r²SCAN+U gives Cs2CrF6 (Fm-3m) an avg. Bader charge (Cs) of 0.94 e, an avg. Bader charge (Cr) of 2.31 e and an avg. Bader charge (F) of -0.70 e.
r²SCAN+U predicts that BaMnF6 (#148) has an avg. Bader charge (Ba) of 1.80 e, an avg. Bader charge (Mn) of 2.26 e and an avg. Bader charge (F) of -0.68 e.
r²SCAN+rVV10 gives Ba6BiAs2Cl3 (#12) an avg. Bader charge (Ba) of 1.36 e, an avg. Bader charge (Bi) of -1.77 e, an avg. Bader charge (As) of -1.87 e and an avg. Bader charge (Cl) of -0.89 e.
DFT (r2SCAN) gives TiNi3 (#194) an avg. Bader charge (Ti) of 1.47 e and an avg. Bader charge (Ni) of -0.49 e.
r²SCAN+U predicts that CoScO3 perovskite has an avg. Bader charge (Co) of 1.50 e, an avg. Bader charge (Sc) of 2.11 e and an avg. Bader charge (O) of -1.20 e.
DFT (r2SCAN) predicts that Fe6CoAl (#123) has an avg. Bader charge (Fe) of -0.18 e, an avg. Bader charge (Co) of -0.21 e and an avg. Bader charge (Al) of 1.32 e.
DFT (r2SCAN) predicts that RbAg3Ca4F12 (#204) has an avg. Bader charge (Rb) of 0.90 e, an avg. Bader charge (Ag) of 0.76 e, an avg. Bader charge (Ca) of 1.67 e and an avg. Bader charge (F) of -0.82 e.
DFT (r2SCAN) predicts that Ca2Au3Bi (#191) has an avg. Bader charge (Ca) of 1.44 e, an avg. Bader charge (Au) of -0.80 e and an avg. Bader charge (Bi) of -0.50 e.
DFT (r2SCAN) predicts that Ti6IrSn2 (#189) has an avg. Bader charge (Ti) of 1.05 e, an avg. Bader charge (Ir) of -2.80 e and an avg. Bader charge (Sn) of -1.75 e.
DFT (r2SCAN) gives Na2In2B2P4O16(OH)2 (#14) an avg. Bader charge (Na) of 0.91 e, an avg. Bader charge (In) of 2.13 e, an avg. Bader charge (H) of 0.62 e, an avg. Bader charge (B) of 2.45 e, an avg. Bader charge (P) of 3.89 e and an avg. Bader charge (O) of -1.54 e.
DFT (r2SCAN) gives Ca3MgSi2O8 (C2/c) an avg. Bader charge (Ca) of 1.62 e, an avg. Bader charge (Mg) of 1.77 e, an avg. Bader charge (Si) of 3.30 e and an avg. Bader charge (O) of -1.65 e.
DFT (r2SCAN) predicts that Au2MnSn (P4/mmm) has an avg. Bader charge (Au) of -0.76 e, an avg. Bader charge (Mn) of 1.01 e and an avg. Bader charge (Sn) of 0.50 e.
DFT (r2SCAN) predicts that Ba2MgAu4Ga3 (P-4m2) has an avg. Bader charge (Ba) of 1.30 e, an avg. Bader charge (Mg) of 1.47 e, an avg. Bader charge (Au) of -1.22 e and an avg. Bader charge (Ga) of 0.27 e.
r²SCAN+rVV10 predicts that NpI3Cl (#63) has an avg. Bader charge (Np) of 1.98 e, an avg. Bader charge (I) of -0.47 e and an avg. Bader charge (Cl) of -0.57 e.
r²SCAN+rVV10 gives Ba2Sr2Pt (C2/m) an avg. Bader charge (Ba) of 0.71 e, an avg. Bader charge (Sr) of 0.40 e and an avg. Bader charge (Pt) of -2.22 e.
DFT (r2SCAN) gives Ca2GeP2 (#14) an avg. Bader charge (Ca) of 1.44 e, an avg. Bader charge (Ge) of 0.04 e and an avg. Bader charge (P) of -1.46 e.
r²SCAN+rVV10 gives antifluorite sodium selenide (#225) an avg. Bader charge (Na) of 0.82 e and an avg. Bader charge (Se) of -1.65 e.
DFT (r2SCAN) predicts that Pd3Ag7 (C2/m) has an avg. Bader charge (Pd) of -0.20 e and an avg. Bader charge (Ag) of 0.08 e.
DFT (r2SCAN) gives MgGa2Bi (P4/mmm) an avg. Bader charge (Mg) of 1.51 e, an avg. Bader charge (Ga) of -0.23 e and an avg. Bader charge (Bi) of -1.06 e.
DFT (r2SCAN) predicts that Co6CuP4 (#187) has an avg. Bader charge (Co) of 0.20 e, an avg. Bader charge (Cu) of 0.47 e and an avg. Bader charge (P) of -0.41 e.
DFT (r2SCAN) gives Sr2Au2Zn (#12) an avg. Bader charge (Sr) of 1.36 e, an avg. Bader charge (Au) of -1.34 e and an avg. Bader charge (Zn) of -0.04 e.
DFT (r2SCAN) predicts that Sm10S19 (#86) has an avg. Bader charge (Sm) of 1.95 e and an avg. Bader charge (S) of -1.02 e.
DFT (r2SCAN) predicts that PbZr3O4F6 (Fm-3m) has an avg. Bader charge (Pb) of 1.58 e, an avg. Bader charge (Zr) of 2.78 e, an avg. Bader charge (O) of -1.30 e and an avg. Bader charge (F) of -0.79 e.
DFT (r2SCAN) predicts that Fe5NiPt2 (#55) has an avg. Bader charge (Fe) of 0.49 e, an avg. Bader charge (Ni) of -0.04 e and an avg. Bader charge (Pt) of -1.20 e.